DFT results

Q: What does DFT (r2SCAN) give for TlRbO2 [R-3m, no. 166] (T = 300 K)?
A: The lattice thermal conductivity along the a axis within a single 100 nm grain is 3.9 W/m-K, the lattice contribution to the thermal conductivity along b within one grain of size 100 nm is 3.9 W/m-K and the intragranular κ_lat along the c axis (grain size 100 nm) is 2.2 W/m-K.

Q: What does DFT (r2SCAN) give for InPtIrZr [I-4m2, no. 119]?
A: The abs(CQ) for In is 80.5 MHz and the highest nuclear quadrupole resonance frequency of indium is 13.4 MHz.

Task: estimate the r2SCAN+rVV10 result for Ca2P2S6 [C2/m, no. 12].
Answer: hole DOS effective mass 5.5 mₑ, effective density of states for holes at T = 300 K 3.2e+20 cm^-3 and energy separation ΔE to the next valence band 0.00 eV

Task: estimate the DFT (r2SCAN) result for CrMgO4 [C2/m, no. 12].
Answer: bulk modulus B0 95 GPa